Simulation summary

Compound  Space group  Method  Result
MgCu$_2$SiTe$_3$S  Cm  r2SCAN+rVV10  energy above hull 87 meV/atom; cohesive energy 3.61 eV/atom; density 4.96 g/cm³; formation energy with spin-orbit coupling -0.415 eV/atom
Sr$_2$CuHfS$_5$ (strontium copper hafnium sulfide)  Cmc2$_1$  HSE06  calculated band gap 0.00 eV